First-principles data

Pb6SnO8 [Fm-3m]; SevenNet-0 (machine-learned potential); heat of formation: -1.13 eV per atom